Simulation summary

formula & symmetry & method & remark & result \\
\hline
CsCmO2 & P6_3/mmc, No. 194 & r²SCAN & - & hull distance 0.0 meV atom⁻¹; atomization energy per atom 5.21 eV/atom; calculated density 8.65 g cm⁻³; net magnetisation 0.00 μB per formula unit; formation enthalpy with spin-orbit coupling -2.664 eV/atom \\
C4H14N3O12S2Tb & P-1, No. 2 & r2SCAN+rVV10 & 4f levels left out & hull distance 503 meV atom⁻¹; calculated density 2.31 g cm⁻³ \\
Pt3NiO6 & Cmmm, No. 65 & r2SCAN+U & - & hull distance 0.0 meV atom⁻¹; calculated density 11.01 g cm⁻³; formation enthalpy with spin-orbit coupling -0.835 eV/atom \\
InY2SbO7 & Imma, No. 74 & r²SCAN & - & hull distance 0.0 meV atom⁻¹; atomization energy per atom 5.77 eV/atom; calculated density 6.18 g cm⁻³; formation enthalpy with spin-orbit coupling -2.761 eV/atom \\
ScB3O6 & C2, No. 5 & r²SCAN & - & hull distance 42 meV atom⁻¹; atomization energy per atom 6.84 eV/atom; calculated density 2.51 g cm⁻³ \\
ordered RbYbSb0.5As0.5 & P4mm, No. 99 & r2SCAN+rVV10 & - & hull distance 64 meV atom⁻¹; atomization energy per atom 2.96 eV/atom; calculated density 5.41 g cm⁻³; formation enthalpy with spin-orbit coupling -0.936 eV/atom \\
C5H7Cl4N2Sb & P2_1/c, No. 14 & r2SCAN+rVV10 & - & hull distance 129 meV atom⁻¹; atomization energy per atom 4.25 eV/atom; calculated density 2.26 g cm⁻³; formation enthalpy with spin-orbit coupling -0.433 eV/atom \\
K3SbS4 & I-43m & r2SCAN+rVV10 & - & hull distance 6 meV atom⁻¹; atomization energy per atom 3.31 eV/atom; calculated density 2.72 g cm⁻³; formation enthalpy with spin-orbit coupling -1.071 eV/atom \\
PbAlPuO6 & P-31c & r²SCAN & - & hull distance 130 meV atom⁻¹; atomization energy per atom 5.27 eV/atom; calculated density 7.51 g cm⁻³; formation enthalpy with spin-orbit coupling -2.338 eV/atom \\
VNa3OS3 & Pnma, No. 62 & r²SCAN & - & hull distance 0.0 meV atom⁻¹; atomization energy per atom 4.02 eV/atom; calculated density 2.29 g cm⁻³ \\
Nb2Ir2GaSb & I-42d & r²SCAN & - & hull distance 0.0 meV atom⁻¹; atomization energy per atom 6.10 eV/atom; calculated density 11.12 g cm⁻³; formation enthalpy with spin-orbit coupling -0.678 eV/atom \\
TaNpRbO6 & Imma, No. 74 & r2SCAN+U & - & hull distance 30 meV atom⁻¹; calculated density 6.48 g cm⁻³ \\
Co2O3H3Cl & C2/m, No. 12 & r2SCAN+U & - & hull distance 0.0 meV atom⁻¹; calculated density 3.46 g cm⁻³ \\
CeNa2CsI6 & R3, No. 146 & r2SCAN+U & - & hull distance 29 meV atom⁻¹; calculated density 3.95 g cm⁻³ \\
MoCa2BaN4 & Pbca, No. 61 & r²SCAN & - & hull distance 0.0 meV atom⁻¹; atomization energy per atom 5.07 eV/atom; calculated density 4.43 g cm⁻³ \\
Hf3Rb2OF12 & R-3m, No. 166 & r²SCAN & - & hull distance 0.0 meV atom⁻¹; atomization energy per atom 5.80 eV/atom; calculated density 6.20 g cm⁻³; formation enthalpy with spin-orbit coupling -3.909 eV/atom \\
Ta2BaN4 & Cc, No. 9 & r²SCAN & - & hull distance 34 meV atom⁻¹; atomization energy per atom 6.58 eV/atom; calculated density 6.80 g cm⁻³; formation enthalpy with spin-orbit coupling -1.273 eV/atom \\
RbMgBO3 & P213 & r²SCAN & - & hull distance 0.0 meV atom⁻¹; atomization energy per atom 5.48 eV/atom; calculated density 3.36 g cm⁻³ \\
CrAt2 & C2/m, No. 12 & r2SCAN+rVV10 & - & hull distance 9 meV atom⁻¹; calculated density 7.24 g cm⁻³; formation enthalpy with spin-orbit coupling -0.233 eV/atom \\
FeCuBr4 & I-4, No. 82 & r2SCAN+U+rVV10 & - & hull distance 70 meV atom⁻¹; calculated density 4.38 g cm⁻³ \\
La2SeS2 & P-3m1, No. 164 & r2SCAN+rVV10 & - & hull distance 34 meV atom⁻¹; atomization energy per atom 5.92 eV/atom; calculated density 5.03 g cm⁻³ \\
Ag2CrF5 & Immm & r2SCAN+U & - & hull distance 0.0 meV atom⁻¹; calculated density 5.55 g cm⁻³ \\
Co2CuF9 & C2, No. 5 & r2SCAN+U & - & hull distance 25 meV atom⁻¹; calculated density 3.62 g cm⁻³ \\
UGdLiF8 & I-4, No. 82 & r2SCAN+U & - & hull distance 59 meV atom⁻¹; calculated density 5.92 g cm⁻³ \\
RbLiAc2O4 & Cmcm & r²SCAN & - & hull distance 30 meV atom⁻¹; atomization energy per atom 5.43 eV/atom; calculated density 6.69 g cm⁻³; formation enthalpy with spin-orbit coupling -2.840 eV/atom \\
Na3FeBO7P & P2_1/m, No. 11 & r2SCAN+U & - & hull distance 26 meV atom⁻¹; calculated density 3.06 g cm⁻³ \\
Cs2CuNbTe4 & Fddd & r2SCAN+rVV10 & - & hull distance 5 meV atom⁻¹; atomization energy per atom 3.63 eV/atom; calculated density 5.00 g cm⁻³; formation enthalpy with spin-orbit coupling -0.813 eV/atom \\
CeRb3P2S8 & P2_1, No. 4 & r2SCAN+rVV10 & - & hull distance 0.0 meV atom⁻¹; atomization energy per atom 4.03 eV/atom; calculated density 3.16 g cm⁻³ \\
FeY3O6 & Cmc2_1, No. 36 & r2SCAN+U & - & hull distance 16 meV atom⁻¹; calculated density 5.22 g cm⁻³ \\
Hf4BiEu3O14 & R-3m, No. 166 & r²SCAN & - & hull distance 13 meV atom⁻¹; atomization energy per atom 6.68 eV/atom; calculated density 8.95 g cm⁻³; formation enthalpy with spin-orbit coupling -3.302 eV/atom \\
K2NaN3H6 & P4_2/m, No. 84 & r²SCAN & - & hull distance 0.0 meV atom⁻¹; atomization energy per atom 3.03 eV/atom; calculated density 1.65 g cm⁻³ \\
C11H16O2 & P2_1, No. 4 & r2SCAN+rVV10 & - & hull distance 150 meV atom⁻¹; atomization energy per atom 4.61 eV/atom; calculated density 1.30 g cm⁻³ \\